Simulation summary

formula & space group & functional & result \\
\hline
trigonal GaAl₂As₃ & P3m1, #156 & DFT (PBEsol) & conventional cell volume (Z = 1) 137.9 Å³ \\
TaAgPdCu & P4/nmm & N12 & cell volume V 121.1 Å³; number of formula units Z 2 \\